First-principles data

We ran r2SCAN+rVV10 on monoclinic KTe₃V₂ (space group No. 11) (remark: the magnetic order is undecided) and found that its maximum local moment m_max is 2.39 μB, its μ0M is 0.34 T and its energetic preference for ferromagnetism over the lowest-lying alternative ordering is -49 meV per magnetic atom. We ran r2SCAN on monoclinic BaLa₂Mn₃N₆ (space group No. 5) and found that its maximum local moment m_max is 3.31 μB, its μ0M is 0.06 T and its energetic preference for ferromagnetism over the lowest-lying alternative ordering is -129 meV per magnetic atom.